monoclinic GaMn in C2/m, no. 12 by r2SCAN meta-GGA -> states at the Fermi level per eV per atom of its element (Mn 3d) 0.44, states at the Fermi level per eV per atom of its element (Ga 4s) 0.020, states at the Fermi level per eV per atom of its element (Ga 4p) 0.21
ZrV2Te6 in C2/m by r2SCAN+rVV10 -> states at the Fermi level per eV per atom of its element (Zr 4d) 0.28, states at the Fermi level per eV per atom of its element (V 3d) 1.01, states at the Fermi level per eV per atom of its element (Te 5s) 0.011, states at the Fermi level per eV per atom of its element (Te 5p) 0.35
tetragonal CuNiO6Te in P42nm, no. 102 by r2SCAN+U -> states at the Fermi level per eV per atom of its element (Cu 3d) 0.073, states at the Fermi level per eV per atom of its element (Ni 3d) 0.15, states at the Fermi level per eV per atom of its element (Te 5s) 0.002, states at the Fermi level per eV per atom of its element (Te 5p) 0.007, states at the Fermi level per eV per atom of its element (O 2p) 0.059
tetragonal CuGeMg2Se4 in I-42m, no. 121 by r2SCAN+rVV10 -> states at the Fermi level per eV per atom of its element (Cu 3d) 0.31, states at the Fermi level per eV per atom of its element (Ge 4s) 0.71, states at the Fermi level per eV per atom of its element (Ge 4p) 0.064, states at the Fermi level per eV per atom of its element (Se 4p) 0.49
monoclinic Ce3O9Th2 in Cm, no. 8 by r2SCAN+U -> states at the Fermi level per eV per atom of its element (Ce 5d) 0.044, states at the Fermi level per eV per atom of its element (Ce 4f) 3.26, states at the Fermi level per eV per atom of its element (Th 6d) 0.013, states at the Fermi level per eV per atom of its element (Th 5f) 0.014, states at the Fermi level per eV per atom of its element (O 2p) 0.022
rhombohedral Al3Pd4 in R-3, no. 148 by r2SCAN meta-GGA -> states at the Fermi level per eV per atom of its element (Pd 4d) 0.25, states at the Fermi level per eV per atom of its element (Al 3p) 0.34
Ni9InSi2 in P4/mmm by r2SCAN meta-GGA -> states at the Fermi level per eV per atom of its element (Ni 3d) 0.77, states at the Fermi level per eV per atom of its element (In 5s) 0.11, states at the Fermi level per eV per atom of its element (In 5p) 0.065, states at the Fermi level per eV per atom of its element (Si 3p) 0.093
hexagonal La10Sn3Te3 in P-62m, no. 189 by r2SCAN meta-GGA -> states at the Fermi level per eV per atom of its element (La 5d) 0.84, states at the Fermi level per eV per atom of its element (La 4f) 0.079, states at the Fermi level per eV per atom of its element (Sn 5s) 0.006, states at the Fermi level per eV per atom of its element (Sn 5p) 0.15, states at the Fermi level per eV per atom of its element (Te 5s) 0.005, states at the Fermi level per eV per atom of its element (Te 5p) 0.048